r2SCAN+rVV10 gives Rb2GaAs2 (space group P21/c) a Rb 4p orbital occupancy per atom of 6.0, a normalized first moment of the occupied Rb 4p projected density of states about the VBM of -11.90 eV, a Ga 4s orbital occupancy per atom of 1.1, a normalized first moment of the occupied Ga 4s projected density of states about the VBM of -6.72 eV, a Ga 4p orbital occupancy per atom of 2.0 and an As 4s orbital occupancy per atom of 1.6.
TASK gives Ba3La4O9 (space group R32) a directionally averaged hole effective mass (harmonic mean) of 2.693 m₀.